DFT (r2SCAN) gives Mg4Pd7Ga6 (space group Im-3m) a unscreened plasma energy of free electrons of 5.50 eV, a lowest plasmon of 14.50 eV, a plasmonic quality −ε1/ε2 at 633 nm of 0.94, a sunlight absorbed by an opaque piece of 29 %, a daylight through a 10 nm film of 30 % and a mean interband ε2 from 800 to 2500 nm of 45.
DFT-PBEsol gives RbAlSbH (space group P3m1) an elastic constant C33 of 30.11 GPa, an elastic constant C44 of 15.65 GPa, a Poisson's ratio (Hill average) of 0.240, a longitudinal speed of sound in a polycrystal of 3.661 km/s, a transverse speed of sound in a polycrystal of 2.141 km/s and an elastic Debye temperature of 238.2 K.